First-principles data

Pd3AuBi2Sb6 (R-3); r²SCAN; interband ε2 at 0.5 eV 54; interband ε2 at 0.75 eV 36; interband ε2 at 1 eV 48; interband ε2 at 1.25 eV 47; interband ε2 at 1.5 eV 43; interband ε2 at 2 eV 33
ZrCuZn2 (F-43m); r²SCAN; interband ε2 at 3 eV 15; interband ε2 at 5 eV 14
B1 TbTe; r2SCAN+rVV10; interband ε2 at 3 eV 2.2; interband ε2 at 5 eV 9.3
Sc2HfRh3 (Cmmm); r²SCAN; interband ε2 at 3 eV 7.1; interband ε2 at 5 eV 14